First-principles data

Q: What does DFT-r2SCAN give for CeMgRuRh in Pmmm?
A: The average volume per atom is 17.4 Å3/atom.

Task: estimate the PBEsol+DMFT result for Li substituting for Zn (Li_Zn) in InZnCo2Ir2Ti2 in P-4m2 (substituted fraction x = 1/4).
Answer: max. long-lived d moment (PM state) 0.455 Bohr magnetons and largest equal-time local magnetic moment of any d shell 1.561 Bohr magnetons

Q: What does HSE06 with spin–orbit coupling give for electrons as charge carriers in BaHfAs2O8 in C2/m?
A: The thermopower S with 1e+18 carriers/cm³ at 300 K is -436 μV K⁻¹, the thermopower S with 1e+19 carriers/cm³ at 300 K is -252 μV K⁻¹, the thermopower S with 1e+20 carriers/cm³ at 300 K is -136 μV K⁻¹ and the thermopower S with 1e+21 carriers/cm³ at 300 K is -37 μV K⁻¹.

Q: What does DFT-r2SCAN give for Pd6S in P-31c?
A: The mean interband ε″ (800–2500 nm) is 43.

Q: What does DFT-r2SCAN give for LuPO4 in I41/a?
A: The in-plane (ab) hole effective mass is 6.0 m0 and the c-axis hole mass mh,c is 7.3 m0.

Q: What does r2SCAN with HSE06 band edges give for H in an interstitial position (H_i) in calcium yttrium oxide CaY2O4 in Cmcm (growth conditions giving the lowest defect formation energy)?
A: The E_f(q = +1, EF = E_VBM) is -2.18 eV and the E_f(q = -1, EF = E_VBM) is 5.55 eV.

Q: What does r2SCAN+U shifted to the HSE06 gap give for Sr2YFe2GaO7 in Cc?
A: The zero-frequency electronic refractive index is 1.96, the ion-clamped dielectric constant is 3.84, the n at 589 nm is 2.02, the optical anisotropy Δn in the long-wavelength limit is 0.028, the Δn(589 nm) is 0.029 and the E_onset (direct absorption, α = 1/μm) is 3.20 eV.

Task: estimate the r2SCAN+rVV10 with HSE06 band edges result for an AlGaAs2(112) [zincblende (110)]/MgAl2O4(110) heterostructure.
Answer: valence-band edge of AlGaAs2 above that of MgAl2O4 3.90 eV and conduction-band edge of AlGaAs2 above that of MgAl2O4 -1.62 eV